Calculated properties

P4132 Nb3Al2C (110)/F-43m SiGe (110)
functional: r²SCAN+rVV10 with HSE06 band edges
remark: this method failed a lab check: a barrier's change between two metals on one substrate
Schottky barrier Φn: 0.70 eV
Schottky barrier Φp: 0.31 eV

BaAg2AsSe4 [No. 23]
functional: r²SCAN+rVV10
plasma energy ħω_p: 1.85 eV
rms Fermi velocity ⟨v_F²⟩^(1/2): 2.60 ×10⁵ m/s
ρ0λ product: 40.5 ×10⁻¹⁶ Ω m²
smallest principal plasma frequency: 1.55 eV
largest principal plasma frequency: 2.05 eV
ρλ product along the best axis: 33.6 ×10⁻¹⁶ Ω m²

BaMnSbF [No. 129]
functional: r²SCAN+rVV10
Vzz at the Ba nucleus: 3.67 ×10²¹ V/m²
(Vxx − Vyy)/Vzz at the Ba site: 0.00
magnitude of the Ba quadrupole coupling constant: 20.9 MHz
Ba NQR frequency ν_NQR (highest line): 10.5 MHz
Vzz at the Mn nucleus: 1.12 ×10²¹ V/m²
(Vxx − Vyy)/Vzz at the Mn site: 0.00

Cs2ReO2S2 [C2/c]
functional: r²SCAN+rVV10
conduction-band effective mass: 13.00 m₀

HgMnTc2O8 [No. 164]
functional: HSE06
calculated direct gap Eg^dir: 2.01 eV
bandgap calculated with spin–orbit coupling (SOC): 1.95 eV

Er2Mo2C3 [No. 12], electron transport
functional: r²SCAN + SOC
remark: The undoped crystal's own electrons and holes change the coefficient by 10 μV/K or more up to 10²⁰ per cm³ at 300 K, up to 10²¹ at 600 K and up to 10²¹ at 900 K, and the second set's often at heavier doping and lower temperature too. Those values hang on the overlap, and on giving electrons and holes the same relaxation time. r2SCAN can close a real gap
peak τ-scaled power factor σS²/τ at 300 K: 3.1 ×10¹⁰ W/(m K² s)
peak τ-scaled power factor σS²/τ at 600 K: 6.3 ×10¹⁰ W/(m K² s)
peak τ-scaled power factor σS²/τ at 900 K: 6.7 ×10¹⁰ W/(m K² s)

Ge2Si5C [No. 25]
functional: HSE06
lowest Γ-point phonon frequency excluding acoustic modes (imaginary reported as negative): 101.8 1/cm

AgAlGeSe4 [No. 82]
functional: PBEsol
mean atomic volume: 24 A^3/atom

ZnSnSCl2 [No. 63], under uniaxial strain of -0.8% in the [001] direction
functional: r²SCAN+rVV10
E_strained − E_unstrained: 0.300 meV per atom
uniaxial stress (tension positive): -0.294 GPa

Ca2Cu3InGa4 [No. 115]
functional: r2SCAN
volume-normalized absorption cross section of a small nanosphere in water (400–700 nm): 24 μm²/μm³
volume-normalized absorption cross section of a small nanosphere in water (700–1350 nm): 4.9 μm²/μm³

W3Ta2MoAl2 [Pm]
functional: optPBE-vdW
ΔEf: -0.1 eV per atom

YRh2Al10 [Cmcm]
functional: r2SCAN
ΔEf: -0.6 eV per atom

MnCoAl12 [No. 38]
functional: r2SCAN
net spin moment: 0.0 μB/atom

Sn4PtSe10 [P-3m1], neutral Se interstitial, 45-atom cell
functional: rVV10
remark: doubtful: the cells may differ in a second way, such as a distortion that only some of them made, so their differences needn't come from the stated change
density of states within about 0.4 eV of the Fermi energy: 0.255 states/eV per atom

Ba4SbAsI2 [No. 10]
functional: r²SCAN+rVV10
minimum barium–arsenic bond distance d_min: 3.28 Å
minimum barium–antimony bond distance d_min: 3.38 Å
minimum barium–iodine bond distance d_min: 3.66 Å

Pd2SnS3 [No. 164]
functional: r2SCAN
site-projected magnetic moment of Sn: 0.03 μB
site-projected magnetic moment of S: 0.05 μB

lanthanum tungsten nitride (LaWN3) [No. 26]
functional: r2SCAN
distance to the convex hull: 12 meV per atom
cohesion energy: 6.46 eV per atom
density ρ: 9.28 g cm⁻³
formation enthalpy with spin-orbit coupling: -1.197 eV per atom

Fr2HgF6 [No. 225]
functional: r2SCAN
Hg 5d orbital occupancy per atom: 9.3
centroid of the occupied Hg 5d PDOS (E_VBM = 0): -5.60 eV
F 2p orbital occupancy per atom: 5.6
centroid of the occupied F 2p PDOS (E_VBM = 0): -1.74 eV

B8 barium oxide, Y substituting for Ba
functional: r²SCAN with HSE06 band edges
remark: further charges may be stable
donor level (1+/0) above Ev: 3.79 eV
donor level (1+/0) below Ec: 0.02 eV

(Y0.979Sb0.021)2O3 [No. 206], random solid solution
functional: HSE06
remark: The cell didn't keep the structure that is given, since the atoms of one kind of site moved 0.13 Å together, so its values are those of a distorted form
bandgap calculated with spin–orbit coupling (SOC): 3.97 eV

C4H9NO2S [P-1]
functional: r²SCAN+rVV10 shifted to the HSE06 gap
principal index of refraction at λ = 589 nm with vibration direction 35° from c: 1.64
589 nm refractive index along an indicatrix axis inclined at 23° to b: 1.68
real part of the refractive index at 589 nm with the electric field 25° off the a axis: 1.78

post-titanite CaGe2O5, O vacancy defect, 4f position, fractional coordinates 0, 0.5, 0.29, optimal growth conditions for forming this defect
functional: r²SCAN with HSE06 band edges
remark: further charges may be stable
ΔHf (EF = E_VBM + Eg/2): -0.12 eV

Sn4PbCdSe6 [No. 12]
functional: HSE06
calculated Eg: 0.5 eV

LaAg [No. 221], at the lattice parameters of LaIn
functional: r2SCAN
density of states within about 0.2 eV of the Fermi energy: 0.858 states/eV per atom
mean Fermi velocity ⟨vF⟩: 5.101 10⁵ m/s
polarization-averaged intraband plasma energy: 4.590 eV
(ρλ)_avg over directions: 13.74 10⁻¹⁶ Ω m²